Calculated properties

TaMn4Zn (space group F-43m) / DFT-r2SCAN / mean net atomic charge of Ta from Bader analysis 0.81 e / mean net atomic charge of Mn from Bader analysis -0.19 e / mean net atomic charge of Zn from Bader analysis -0.03 e
Cs2S3 (dicesium trisulfide) (space group Cmc2_1, No. 36) / r²SCAN+rVV10 / bandgap pressure coefficient αP 5.2 meV/GPa / computed bandgap volume deformation potential αV -0.08 eV / computed dE_g^dir/d ln V -0.14 eV / inverse volume compressibility 15.3 GPa
LaAl2C2 (space group P-3m1, No. 164) / DFT-r2SCAN / electronic density of states at the Fermi level N(EF) 0.22 per eV per atom
ScPtSb(110) grown on Si(110) / r²SCAN+rVV10 / work of separation per unit area 2.13 J m⁻² / minimum interfacial distance 2.38 angstrom / dipole-induced potential shift at the interface -0.88 eV
TaTiCrRu (space group P4mm, No. 99) / DFT (LDA) / density of states N(E) averaged over approximately EF ± 0.2 eV 0.815 states/eV per atom / average vF 3.391 10⁵ m/s / largest local spin magnetic moment μ_spin 0.068 μ_B
Ga(NH3)F3 (space group Aem2, No. 39) / DFT-r2SCAN / NLO coefficient d_powder 0.43 pm/V / largest second-harmonic generation d coefficient for all-parallel polarisations 0.52 pm/V / Miller's delta 0.202 pm/V
Pd2TiO6 (space group P2_1/m, No. 11) / DFT-r2SCAN / K0 97 GPa
La2Sn (space group Pnma, No. 62) / DFT-r2SCAN / principal component of the electric field gradient at the tin site -6.44 ×10²¹ V/m² / asymmetry parameter of the electric field gradient at Sn 0.95
YRuCuGe2 (space group I-4m2, No. 119) / DFT-r2SCAN / number of electrons in occupied 4s states per Ge atom 1.3 / centroid of the occupied Ge 4s PDOS (EF = 0) -9.56 eV / number of electrons in occupied 4p states per Ge atom 3.0 / centroid of the occupied Ge 4p PDOS (EF = 0) -3.73 eV
In2CoNiSn2 (space group R3m, No. 160), +1.6% isotropic strain within the (11-20) plane / DFT-r2SCAN / density of states N(E) averaged over approximately EF ± 0.2 eV 0.558 states/eV per atom / energy difference ΔE with respect to the unstrained lattice 4.705 meV per atom / ⟨σ∥⟩ (tension positive) 2.452 GPa
MnZn6 (space group Fm-3m, No. 225) / DFT-r2SCAN / K0 83 GPa
Ag6SnSO8 (space group I4_1/amd, No. 141) / MACE-MPA-0 (machine-learned potential) / formation enthalpy -0.81 eV atom⁻¹